DFT results

r2SCAN predicts that tetragonal Ag2S (space group P43212) has a cell volume of 241.6 Å³, a number of formula units Z of 4 and a volume per atom of 20.14 Å³.
PBE predicts that hexagonal YAuZn4 (space group P6/mmm) has a unit cell volume (Z = 1) of 106.8 Å³.
r2SCAN gives RbAuF4 (space group Pm-3m) a cell volume (Z = 3) of 482.0 Å³.
PBEsol gives hexagonal ScBeC (space group P-6m2) a unit cell volume of 29.88 Å³, a number of atoms in the cell of 3 and a volume per atom of 9.960 Å³.
r²SCAN+rVV10 gives tetragonal Sr2Au3ZnSb4 (space group P-4m2) a conventional cell volume (10 atoms) of 253.7 Å³.
MS-B86bl gives orthorhombic In8Al2AsPSb8 (space group C222) a unit-cell volume of 1310 Å³, a number of formula units Z of 2 and a volume per atom of 32.75 Å³.
PBEsol gives orthorhombic CuCoPtNi (space group Pmmm) a volume of the unit cell (4 atoms) of 48.04 Å³.
PET-OMat-S (machine-learned potential) gives orthorhombic CaLaAl8 (space group Cmmm) a unit-cell volume of 425.7 Å³, a number of formula units Z of 2 and a volume per atom of 21.29 Å³.
PBEsol predicts that NaCl-type ThS has a conventional cell volume of 180.8 Å³, a number of formula units Z of 4 and a volume per atom of 22.60 Å³.
r2SCAN gives tetragonal MnCo2Pd (space group P4mm) (remark: doubtful: it relaxed to a cell whose proportions differ from the given one's by over 8%) a cell volume V of 51.84 Å³, a number of formula units Z of 1 and a volume per atom of 12.96 Å³.
r²SCAN+rVV10 gives β-K2Te2 (space group P63/mmc) a volume of the unit cell (8 atoms) of 324.8 Å³.
r2SCAN predicts that cubic In8Bi7P (space group F-43m) has a unit cell volume (64 atoms) of 2352 Å³.
PBEsol predicts that trigonal K5Li2Sr2Te3 (space group P-3m1) has a cell volume V (Z = 1) of 558.0 Å³.
PET-OMat-S (machine-learned potential) gives L12 NiAu3 a unit cell volume (Z = 1) of 64.64 Å³.
LDA predicts that cubic VCrMnGe (space group F-43m) (remark: doubtful) has a cell volume (Z = 4) of 185.3 Å³.
PBEsol gives tetragonal PdNi2Sn (space group P4/mmm) a unit cell volume of 54.34 Å³ and a number of atoms in the cell of 4.